DFT results

At the vdW-DF3-opt2 level, ZrAu2 (I4/mmm) shows a net spin moment of 0.00 μ_B/atom.
According to r2SCAN meta-GGA, monoclinic Ti2RuIr2GeSi (Cc) has a mass density of 10.77 g/cc and a cohesive energy Ec of 6.39 eV/atom.
According to r²SCAN+rVV10, Bi(0001) (R-3m)/MoSe2(0001) (P6_3/mmc) (remark: this method failed a lab check: work of separation) has a work of separation of 0.30 J/m2.
According to HSE06+SOC, rhombohedral HgCdTeSe (R3m) has a ratio of a-axis electrical conductivity to relaxation time at 300 K without doping of 0.088 ×10¹⁸ per Ω m s, a ratio of a-axis electrical conductivity to relaxation time at 600 K without doping of 0.59 ×10¹⁸ per Ω m s, a ratio of a-axis electrical conductivity to relaxation time at 900 K without doping of 1.4 ×10¹⁸ per Ω m s, an intrinsic σ/τ along c at 300 K of 0.039 ×10¹⁸ per Ω m s, an intrinsic σ/τ along c at 600 K of 0.32 ×10¹⁸ per Ω m s and an intrinsic σ/τ along c at 900 K of 0.86 ×10¹⁸ per Ω m s.
At the r2SCAN meta-GGA level, UNiAs2 (P4/nmm) shows a calculated band gap of 0.00 eV.
According to r2SCAN meta-GGA, monoclinic barium gold scandium sulfide (BaAuScS3) (P2_1/m) has an unsigned quadrupole coupling constant (QCC) of Sc of 9.80 MHz and a highest NQR transition frequency for Sc of 1.96 MHz.
At the r2SCAN meta-GGA level, monoclinic Mg(ClO4)2 (P2_1/c) shows a shear modulus of elasticity of 22.1 GPa, a Young's modulus of elasticity of 54.7 GPa, a Poisson ratio of 0.24, a mass density of 2.62 g/cc, a B of 32.1 GPa and an AU of 1.0. As measured, Mg(ClO4)2 (P21/c) has a density of 2.6 g/cm³ (298 K).
At the r²SCAN+rVV10 level, orthorhombic AgSbSe (Pnma) shows a mass density of 5.91 g/cc, a ΔE vs. competing phases of 70 meV/atom and a cohesive energy Ec of 2.98 eV/atom.
At the r2SCAN meta-GGA level, CaAg2F8 (C2/c) shows a m*h,b of 15 m_e and an a-axis hole effective mass of 41 m_e.
According to spin-polarised G0W0@HSE06 (with r²SCAN+U's spin-orbit coupling added), ZnNi4O8 (R-3m) has a CBM spin splitting (G0W0+SOC, HSE06 starting point) of 0.00 eV, a G0W0(HSE06) quasiparticle gap including SOC of 1.63 eV and a HSE06+G0W0+SOC energy of the lowest empty d level relative to the conduction band minimum of 0.00 eV.
At the r2SCAN meta-GGA level, TaNb5Sb2 (P-4m2) shows an average Bader charge of Ta of 0.27 e, an average Bader charge of Nb of 0.40 e and an average Bader charge of Sb of -1.12 e.
At the r²SCAN+rVV10 level, tetragonal rubidium osmium chloride (Rb2OsCl6) (I4/mmm) shows a Rb 4p orbital occupancy per atom of 6.0, a rubidium 4p band centre (filled states only, valence band top at zero) of -10.23 eV, an Os 5d orbital occupancy per atom of 6.0, an osmium 5d band centre (filled states only, valence band top at zero) of -3.69 eV, a Cl 3p orbital occupancy per atom of 5.5 and a chlorine 3p band centre (filled states only, valence band top at zero) of -3.43 eV.